Simulation summary

crystal, space group, method, remark, energy released on reaction with solid magnesium [eV per Mg atom]
Sc2Sn, Pnma, DFT (r2SCAN), the crystal is unstable, 0.44